Calculated properties

compound & symmetry & theory & result \\
\hline
CSnO4 & C2, no. 5 & SevenNet-0 (machine-learned potential) & volume of the unit cell (24 atoms) 271.8 Å³; volume per atom 11.33 Å³ \\
CrRb3O8 & I-42m, no. 121 & PBEsol & volume of the unit cell (Z = 2) 374.9 Å³ \\
AlBi7K16Cl40 & Cm, no. 8 & HSEsol & volume of the unit cell (128 atoms) 3448 Å³; volume per atom 26.94 Å³ \\
NbTaO5 & I4mm, no. 107 & MACE-MPA-0 (machine-learned potential) & volume of the unit cell 271.7 Å³; number of atoms in the cell 14 \\
NaCl-type CsI & - & PET-OMat-S (machine-learned potential) & volume of the unit cell (Z = 4) 485.8 Å³ \\
Mg2BaAs2 & I4/mmm, no. 139 & r2SCAN+rVV10 & volume of the unit cell (Z = 2) 255.2 Å³ \\
Fe3Rh4Ir & Pmma & r²SCAN & volume of the unit cell (16 atoms) 213.8 Å³; volume per atom 13.36 Å³ \\
Al2Na2Po3Te & Fmm2, no. 42 & r2SCAN+SOC & volume of the unit cell (Z = 4) 1007 Å³ \\